First-principles data

monoclinic Ba₃Ge₂N₂ (P2₁/m)
functional: r2SCAN+rVV10
g(E_F): 0.20 per eV per atom

tetragonal Zr₂SiAsSe₂ (P4̄m2)
functional: r2SCAN+rVV10
g(E_F): 0.32 per eV per atom

tetragonal MgRhGe (P4/nmm)
functional: DFT-r2SCAN
g(E_F): 0.40 per eV per atom

monoclinic Au₃InGa₂ (P2₁/m)
functional: DFT-r2SCAN
g(E_F): 0.31 per eV per atom